Calculated properties

Within r²SCAN, Li2EuGeSe3S [Cm] is found to have an effective mass of electrons at an angle of 7° to the crystallographic a axis of 0.41 m₀, a conduction-band effective mass along b of 0.52 m₀ and an electron effective mass at 7° from c* of 0.53 m₀. Within r²SCAN, sodium silver platinum fluoride (NaAgPtF6) [P-31c] is found to have an in-plane (ab) electron effective mass of 4.4 m₀ and a me* along c of 1.9 m₀. Mg6Ge2Si [Immm] was studied in r²SCAN, where its conduction-band effective mass along b equals 0.27 m₀, its me* along c equals 0.27 m₀ and its electron effective mass along the a axis equals 0.28 m₀. Ba3OSeS [P21/m] was studied in r²SCAN+rVV10, where its electron effective mass at 11° from c* equals 0.41 m₀, its effective mass of electrons at an angle of 11° to the crystallographic a axis equals 1.1 m₀ and its conduction-band effective mass along b equals 1.1 m₀.